| crystal | symmetry | functional | result |
|---|---|---|---|
| Fe$_2$MnNi$_3$ | Pmmm, No. 47 | MEAM (force field) | cell volume (Z = 1) 69.41 Å³ |
| Ba$_2$N$_2$S | C2/c, No. 15 | r²SCAN+rVV10 | cell volume (20 atoms) 483.8 Å³ |
| NbMo3S3Se2Te3 | Pm | PBE+D3(BJ) | cell volume 248.1 Å³; number of atoms in the cell 12 |
| Br$_8$CeLi$_2$Pb | P$\bar{1}$, No. 2 | r²SCAN+rVV10 | cell volume 377.6 Å³; number of atoms in the cell 12; volume per atom 31.47 Å³ |
| LaGaO3 | Imma | DFT-HSE06 | cell volume 235.5 Å³; number of atoms in the cell 20; volume per atom 11.78 Å³ |
| Cu$_{11}$Rh | C2/m, No. 12 | r²SCAN+rVV10 | cell volume (Z = 2) 276.8 Å³ |
| Fe4Co8Ga3Si | Pm-3m | PET-OMat-S (machine-learned potential) | cell volume 185.3 Å³; number of formula units Z 1 |
| zinc tin diarsenide | R3m, No. 160 | DFT-HSE06 | cell volume (hexagonal axes) 306.5 Å³; number of atoms in the cell 12 |
| BCo$_3$Ti | Pm$\bar{3}$m, No. 221 | BEEF-vdW | cell volume (5 atoms) 54.42 Å³ |
| AsCd$_4$Na$_4$P$_3$ | P$\bar{4}$3m, No. 215 | DFT-PBEsol | cell volume (12 atoms) 259.2 Å³ |
| Cu$_4$LaO$_4$S$_2$Sb$_3$Se$_2$ | I4mm, No. 107 | DFT-PBEsol | cell volume (Z = 2) 504.3 Å³ |
| GaIn$_3$Se$_2$Te$_2$ | Cm, No. 8 | DFT (LDA) | cell volume 480.7 Å³; number of atoms in the cell 16 |
| AsInOZn | R$\bar{3}$m, No. 166 | SevenNet-0 (machine-learned potential) | cell volume (hexagonal axes, 24 atoms) 421.9 Å³ |
| dibromine oxide | I4$_1$/amd, No. 141 | r²SCAN+rVV10 | cell volume 558.2 Å³; number of formula units Z 8; volume per atom 23.26 Å³ |
| CuIn$_2$Li | F$\bar{4}$3m, No. 216 | DFT-PBEsol | cell volume (16 atoms) 290.2 Å³ |
| Cl$_4$N$_2$Tc | I4/m, No. 87 | r²SCAN+rVV10 | cell volume 301.6 Å³; number of atoms in the cell 14 |
| SnTi$_2$ | P6$_3$/mmc, No. 194 | DFT-r2SCAN | cell volume (Z = 2) 108.9 Å³ |
| N$_2$O$_3$Zr$_8$ | C2/m, No. 12 | DFT-r2SCAN | cell volume 386.1 Å³; number of atoms in the cell 26; volume per atom 14.85 Å³ |
| AsB$_4$N$_2$P | P3m1, No. 156 | DFT-HSE06 | cell volume 73.15 Å³; number of atoms in the cell 8 |
| PdCu2Au | P4/mmm | DFT-r2SCAN | cell volume 55.40 Å³; number of atoms in the cell 4 |
| Ba2YNbO6 | Fm-3m | r²SCANh | cell volume (40 atoms) 601.6 Å³ |
| B$_4$S$_4$Se$_3$Te | P1, No. 1 | r²SCAN+D3(BJ) | cell volume 283.9 Å³; number of formula units Z 1 |
| Mn3O4F2 | P1 | r²SCAN+U | cell volume 188.6 Å³; number of formula units Z 2 |
| Cs4AgBr2Cl | P4/mmm | DFT-r2SCAN | cell volume (8 atoms) 390.5 Å³ |
| NaAlO2 | Fd-3m | PET-MAD-S 1.6 (machine-learned potential) | cell volume (Z = 8) 502.0 Å³; volume per atom 15.69 Å³ |
| Hg$_7$Se$_2$Te$_5$ | Cm, No. 8 | DFT (LDA) | cell volume 895.0 Å³; number of atoms in the cell 28; volume per atom 31.96 Å³ |
| O$_2$PdTi | Pm, No. 6 | r²SCAN+U+rVV10 | cell volume 383.0 Å³; number of formula units Z 8; volume per atom 11.97 Å³ |
| SrInN | P4/nmm | DFT-r2SCAN | cell volume (Z = 2) 125.1 Å³ |
| GaOSr | P4/nmm, No. 129 | DFT-r2SCAN | cell volume (Z = 24) 1293 Å³; volume per atom 17.96 Å³ |
| ordered Rb$_{0.5}$Li$_{0.5}$O | C2/m, No. 12 | r²SCANh | cell volume (16 atoms) 224.6 Å³ |
| AsTeAt | P3m1 | r²SCAN+rVV10 | cell volume (3 atoms) 98.88 Å³; volume per atom 32.96 Å³ |
| molybdenum triboride | R$\bar{3}$m, No. 166 | PET-MAD-S 1.6 (machine-learned potential) | cell volume (hexagonal axes) 219.5 Å³; number of atoms in the cell 24; volume per atom 9.144 Å³ |